Simulation summary

1. Ti2Si in I4/mcm: optB88-vdW density of states N(E) averaged over approximately EF ± 0.4 eV 0.683 states/eV per atom
2. WTa₂Al₈ in C2/m, monoclinic, -1% uniaxial strain along [001]: r2SCAN meta-GGA density of states N(E) averaged over approximately EF ± 0.4 eV 0.352 states/eV per atom, ΔE vs. the undeformed cell 0.841 meV per atom, uniaxial tensile stress (negative in compression) -1.849 GPa
3. Ti₄N₂PSb in P6̄m2, hexagonal, oxygen dopant on a phosphorus site, 1 in 4: v2-sregTM density of states N(E) averaged over approximately EF ± 0.4 eV 0.561 states/eV per atom
4. HfZr₄C₅ in C2/m, monoclinic, tungsten dopant on a zirconium site (site 1 of 2), 1 in 12: TM density of states N(E) averaged over approximately EF ± 0.4 eV 0.196 states/eV per atom
5. Ni₂CuIn in I4̄m2, tetragonal, neutral nickel-site vacancy (site 2 of 2), 32-atom cell: r2SCAN+rVV10 density of states N(E) averaged over approximately EF ± 0.4 eV 0.678 states/eV per atom
6. Ir₆Cu₆Al₁₁Ga in P1, triclinic, close pair: DFT (PBEsol) density of states N(E) averaged over approximately EF ± 0.4 eV 0.097 states/eV per atom
7. Ir₃CuZn₄ in Cmcm, orthorhombic: r2SCAN meta-GGA density of states N(E) averaged over approximately EF ± 0.4 eV 0.400 states/eV per atom
8. 1T-zirconium(IV) telluride in P3̄m1, trigonal, gallium dopant on a zirconium site, 25% Ga: GAM density of states N(E) averaged over approximately EF ± 0.4 eV 0.444 states/eV per atom
9. Ta₂V₃Mo in R3̄m, rhombohedral: r2SCAN meta-GGA density of states N(E) averaged over approximately EF ± 0.4 eV 0.677 states/eV per atom
10. BaSn₂Ge in I4̄2m, tetragonal: r2SCAN+SOC density of states N(E) averaged over approximately EF ± 0.4 eV 0.446 states/eV per atom
11. Cs₂PdCuCl₆ in I4/mmm, tetragonal, iodine dopant on a chlorine site (next to 1 Cu), 1 in 24: optPBE-vdW density of states N(E) averaged over approximately EF ± 0.4 eV 0.327 states/eV per atom
12. Zr₂PtNi₃Si₄ in P4̄m2, tetragonal, neutral zirconium-site vacancy, 40-atom cell: DFT (PBEsol) density of states N(E) averaged over approximately EF ± 0.4 eV 0.445 states/eV per atom
13. Mg3Y3Cu2Ga in P-62m, Cd substituting for Mg, 1 in 9: SG4 density of states N(E) averaged over approximately EF ± 0.4 eV 0.716 states/eV per atom
14. Ru₃Ag₂Co₇ in P3m1, trigonal: r2SCAN meta-GGA density of states N(E) averaged over approximately EF ± 0.4 eV 0.854 states/eV per atom, near-EF spin polarization -36.44 %, maximum spin magnetic moment on a single atom 2.029 μB
15. RbLi₂CrO₄ in I4̄2m, tetragonal, no spin: vdW-DF-cx density of states N(E) averaged over approximately EF ± 0.4 eV 0.659 states/eV per atom
16. Pt5Sn in C2/m, neutral B interstitial, 36-atom cell: DFT (PBEsol) density of states N(E) averaged over approximately EF ± 0.4 eV 0.706 states/eV per atom
17. MgCdTeSe in P4mm, 2 + 2 superlattice: HSE06 hybrid DFT density of states N(E) averaged over approximately EF ± 0.4 eV 0.073 states/eV per atom
18. Zr₂V₃Cr in R3̄m, rhombohedral, sodium dopant on a zirconium site, 1 in 8: HSE12s density of states N(E) averaged over approximately EF ± 0.4 eV 0.884 states/eV per atom
19. TlInSb4 in P6/mmm: DFT (PBEsol) (remark: doubtful) density of states N(E) averaged over approximately EF ± 0.4 eV 0.466 states/eV per atom
20. Ca₂Pd₂Ga in Fdd2, orthorhombic: GAM density of states N(E) averaged over approximately EF ± 0.4 eV 0.477 states/eV per atom
21. Nb₂Rh₉Zn in P4/mmm, tetragonal, neutral antisite zinc on the niobium sublattice, 48-atom cell: HSE06 hybrid DFT density of states N(E) averaged over approximately EF ± 0.4 eV 0.548 states/eV per atom
22. Pt₂Si₃ in P6₃/mmc, hexagonal, lead dopant on a platinum site, 25% Pb: DFT (PBEsol) density of states N(E) averaged over approximately EF ± 0.4 eV 0.291 states/eV per atom
23. K₂Ga₂O₂TeS in Pmm2, orthorhombic, 1 + 1 superlattice: PBEsol+D3(BJ) (remark: doubtful: the k-mesh, or the interpolation on it, may be too coarse) density of states N(E) averaged over approximately EF ± 0.4 eV 0.152 states/eV per atom
24. Pt₆CuSb in Fm3̄m, cubic: GAM density of states N(E) averaged over approximately EF ± 0.4 eV 0.750 states/eV per atom
25. TaW₃S₃Se₅ in Pm, monoclinic, neutral antisite selenium on the sulfur sublattice (site 1 of 3), 24-atom cell: HSE06+D3(BJ) density of states N(E) averaged over approximately EF ± 0.4 eV 0.213 states/eV per atom
26. WAl₄ in Cm, monoclinic, indium dopant on an aluminum site (site 2 of 7), 1 in 24: optB88-vdW density of states N(E) averaged over approximately EF ± 0.4 eV 0.329 states/eV per atom
27. Os2PO5 in I41/amd, -2% uniaxial strain along [001]: BLYP density of states N(E) averaged over approximately EF ± 0.4 eV 0.132 states/eV per atom
28. C₁₂H₁₆Cl₂AuN₄O₂ in P1̄, triclinic, +0.8% biaxial strain in the (001) plane: GAM (remark: doubtful: the average over energy may be far from the value at the Fermi level itself, and can even change the other way) density of states N(E) averaged over approximately EF ± 0.4 eV 0.074 states/eV per atom
29. ScIrRh₆ in Fm3̄m, cubic: DFT (PBEsol) density of states N(E) averaged over approximately EF ± 0.4 eV 0.899 states/eV per atom
30. Hf₇AlC₂N₂ in Pmm2, orthorhombic, -1.5% biaxial strain in the (001) plane: r2SCAN meta-GGA density of states N(E) averaged over approximately EF ± 0.4 eV 0.437 states/eV per atom, ΔE vs. the undeformed cell 9.613 meV per atom, mean in-plane normal stress in the tension-positive convention -6.853 GPa
31. IrRh2NiAl4 in R-3m, neutral Ni-on-Ir antisite, 32-atom cell: vdW-DF-cx density of states N(E) averaged over approximately EF ± 0.4 eV 0.489 states/eV per atom
32. BaCaSrFeO₆ in I4̄, tetragonal: vdW-DF-cx+SOC (remark: doubtful: the run may have ended in a false, metastable or unconverged electronic or spin state) density of states N(E) averaged over approximately EF ± 0.4 eV 0.789 states/eV per atom